First-principles data

Q: What does r2SCAN meta-GGA give for triclinic AlLiMo₂O₈ (space group P-1)?
A: The Fröhlich coupling constant α_h is 8.1 and the electron Fröhlich coupling constant is 6.8.

Task: estimate the r2SCAN meta-GGA result for orthorhombic CdCu₂Se₂SiTe₂ (space group Fmm2).
Answer: Fröhlich coupling constant α_h 0.37 and electron Fröhlich coupling constant 0.18